DFT results

According to r2SCAN meta-GGA, CuPrSe2 (P21/c) has a volume of the conventional unit cell (16 atoms) of 366.1 Å³. At the EAM (force field) level, AgAuPt8 (P2/m) shows a volume of the unit cell (10 atoms) of 153.4 Å³ and a volume per atom of 15.34 Å³. At the DFT (PBEsol) level, NiSeTe (P3m1) shows a conventional cell volume (3 atoms) of 58.01 Å³. According to r2SCAN meta-GGA, HfTiRh2Sb2 (Pm) has a volume of the unit cell (24 atoms) of 474.0 Å³. At the DFT-LDA level, ordered Hf0.5Zr0.5SSe (P-3m1) shows a unit cell volume (6 atoms) of 133.0 Å³. According to DFT (PBE), Al2Ga2GeO8 (Cm) has a volume of the unit cell of 280.4 Å³ and a number of formula units Z of 2. At the rVV10 level, PtGeS2Se (C2/m) shows a cell volume V of 467.0 Å³ and a number of formula units Z of 4. At the PBE+D3(BJ) level, SSeZr (P3m1) (remark: doubtful) shows a cell volume V of 69.27 Å³ and a number of formula units Z of 1. According to r2SCAN meta-GGA, Al2Co3CuTi2 (Pn-3m) has a unit cell volume (Z = 2) of 201.9 Å³. According to r2SCAN+rVV10, Br4I2Rb2Te (I4/m) has a unit-cell volume (18 atoms) of 666.2 Å³. At the rVV10 level, SSnTe (P42mc) shows a conventional cell volume (6 atoms) of 189.8 Å³ and a volume per atom of 31.64 Å³. At the MACE-MPA-0 (machine-learned potential) level, BiMnO3 (R3) (remark: not the ground state; doubtful) shows a volume of the conventional unit cell (hexagonal axes, 30 atoms) of 384.4 Å³. At the r2SCAN+rVV10 level, Al3NiRu2 (P4/mmm) shows a unit cell volume (Z = 1) of 76.43 Å³ and a volume per atom of 12.74 Å³. At the DFT (PBEsol) level, C8MoSi3Ta4 (P3m1) shows a unit cell volume (Z = 1) of 198.9 Å³ and a volume per atom of 12.43 Å³. According to r2SCAN+U, AgCl2F3Ni (C2/c) has a volume of the unit cell of 471.2 Å³ and a number of atoms in the cell of 28. According to r2SCAN meta-GGA, Ti3Pt5 (Ibam) has a cell volume V of 492.2 Å³, a number of atoms in the cell of 32 and a volume per atom of 15.38 Å³. According to r2SCAN meta-GGA, ordered Cs0.5K0.5O4Br (R-3m) has a cell volume V (hexagonal axes, 36 atoms) of 663.1 Å³. According to r2SCAN meta-GGA, CoMnNi (P4/nmm) has a unit-cell volume (6 atoms) of 70.74 Å³. According to r2SCAN meta-GGA, O3Tl2 (Ia-3) has a volume of the conventional unit cell (Z = 16) of 1192 Å³ and a volume per atom of 14.90 Å³. According to PET-OMAD-S (machine-learned potential), Ca2N2Zn (I4/mmm) has a volume of the conventional unit cell (Z = 2) of 156.2 Å³. According to SCAN+rVV10, BaNiO6Ru (P312) has a volume of the conventional unit cell of 123.2 Å³, a number of formula units Z of 1 and a volume per atom of 13.69 Å³. According to r2SCAN meta-GGA, CaGeLi2O4 (I-42m) has a unit cell volume (Z = 2) of 172.7 Å³. At the SCAN0 level, BeMn2Se2Te (P3m1) (remark: not the ground state) shows a conventional cell volume of 148.8 Å³ and a number of atoms in the cell of 6. According to DFT (PBEsol), CNTa4 (P312) has a volume of the conventional unit cell of 239.3 Å³ and a number of formula units Z of 3.